Computed values

crystal & symmetry & system & functional & result & observed \\
\hline
MgPdAu & Cmcm & - & r2SCAN meta-GGA & shear modulus of elasticity 41.9 GPa; E-modulus 113 GPa; Poisson's ratio 0.34; crystallographic density Dx 11.1 g cm⁻³; K 119 GPa; universal anisotropic index 0.64 & - \\
alpha-P4S5 & - & - & HSE06 hybrid DFT & calculated lowest direct bandgap 3.23 eV & - \\
ordered GaP0.6As0.4 & C2 & strained +2.25% in shear between [010] and [001] & DFT (PBEsol) & elastic strain energy 2.086 meV atom⁻¹; τ_shear 1.414 GPa & - \\
SrPd2Al2 & P4/nmm & - & r2SCAN meta-GGA & C_abs/V of a small sphere in water (400–700 nm) 37 μm²/μm³; C_abs/V of a small sphere in water (700–1350 nm) 3.6 μm²/μm³ & - \\
MgGeP2 & I-42d & - & GW (G₀W₀@HSE06) & calculated VBM–CBM gap 2.52 eV & MgGeP2 (sphalerite, F-43m): band gap 2.0 eV \\
ordered Sn0.5Ge0.5S2 & I-4 & +4.5% biaxial strain in (100), no Poisson relaxation & r2SCAN meta-GGA & calculated min. direct gap 2.578 eV & - \\
monoclinic SiP2O7 & P21/c & - & r2SCAN meta-GGA & calculated lowest direct bandgap 7.00 eV & - \\
CrF3 & Fd-3m & - & r2SCAN+U & bulk modulus divided by modulus of rigidity 1.46; longitudinal elastic wave velocity (vl) 6.61 km s⁻¹; vt 3.96 km s⁻¹; average sound speed v_avg 4.38 km s⁻¹; θ_Debye 512 K; glass limit of κ_lat 1.2 W m⁻¹ K⁻¹ & - \\